DFT results

Formula	Symmetry	System	Functional	Sommerfeld coefficient [mJ/(mol K²)]	experiment
rhombohedral N3 Ru1 W2	R32, no. 155	-	PBEsol+DMFT	9.990	-
cubic Ba1 Ni1 O3	Pm-3m, no. 221	-	PBEsol+DMFT	5.395	-
orthorhombic As2 Ni5 Sn1(001) surface	Immm, no. 71	16.7 Å film	PBEsol+DMFT	12.536	-
orthorhombic Co2 Fe1 Ti2	Immm, no. 71	-	PBEsol+DMFT	36.400	-
RuCo5	Cmmm	-	PBEsol+DMFT	69.24	-
tetragonal Al4 Ni3 Ti1	I4/mmm, no. 139	-	PBEsol+DMFT	28.048	-
LaNiGe2	R-3m	-	PBEsol+DMFT	3.656	-
orthorhombic Al6 Pt1 Rh5	Cmmm, no. 65	-	PBEsol+DMFT	9.59	-
orthorhombic Al2 Nb1 Rh1	Cmmm, no. 65	-	PBEsol+DMFT	3.700	-
monoclinic Al1 Cu3 Ni2 O6	C2/m, no. 12	-	PBEsol+DMFT	60.67	-
TiAlCo2	P4/mmm	-	PBEsol+DMFT	15.084	-
tetragonal Rh1 Si2 V2	P4/mbm, no. 127	-	PBEsol+DMFT	12.705	-
Co2RuSi2	I4/mmm	-	PBEsol+DMFT	21.710	-
Co1 Pt1	-	(001)-oriented film, about 7 Å thick, with Rh for the outermost Pt	PBEsol+DMFT	48.54	-
tetragonal Bi2 Co2 Ti1 V1	P-4m2, no. 115	on the lattice of TiVCo2Sb2	PBEsol+DMFT	53.418	-
tetragonal Mo1 N1 W1	P4/nmm, no. 129	on the lattice of VMoN	PBEsol+DMFT	3.807	-
orthorhombic Cu1 O3 Sr2	Immm, no. 71	+1% biaxial strain in the (010) plane	PBEsol+DMFT	2.874	-
tetragonal Sc1 Si1 Ti1	P4/nmm, no. 129	-	PBEsol+DMFT	7.038	-
trigonal S3 Se3 Sn2 V1	P3m1, no. 156	at 1 GPa	PBEsol+DMFT	63.324	-
tetragonal Al1 Mo5 Ti4	P4/mmm, no. 123	-	PBEsol+DMFT	34.56	-
rhombohedral Al1 C1 Ti2	R3m, no. 160	-	PBEsol+DMFT	3.276	Al1 C1 Ti2 (MAX phase, P63/mmc): Sommerfeld coefficient = 4.6 mJ/(mol K²) (low-temperature heat capacity)
orthorhombic Pt5 V3	Amm2, no. 38	-	PBEsol+DMFT	29.376	-
Ta2WVS8	Imm2	at 1 GPa	PBEsol+DMFT	18.64	-
HfZrRh4	F-43m	-	PBEsol+DMFT	17.592	-
orthorhombic As1 Co4 La2 Sb3	Amm2, no. 38	-	PBEsol+DMFT	82.65	-
rhombohedral Al6 Nb1 Pt2 W3	R3m, no. 160	-	PBEsol+DMFT	13.72	-
hexagonal As1 Ga2 Ti6(10-10) surface	P-62m, no. 189	12.1 Å film	PBEsol+DMFT	32.112	-
Pd	R-3m	(0001) surface, 4.5 Å film	PBEsol+DMFT	7.593	-
orthorhombic Cr1 Rh5	Cmmm, no. 65	-	PBEsol+DMFT	24.270	-
PdPbI6	R-3m	-0.75% biaxial strain in the (0001) plane	PBEsol+DMFT	5.736	-
cubic Cd1 Ir1 Rh1 Ti1	F-43m, no. 216	-	PBEsol+DMFT	1.452	-
tetragonal In4 Mo2 Sc1	I4/mmm, no. 139	-	PBEsol+DMFT	12.005	-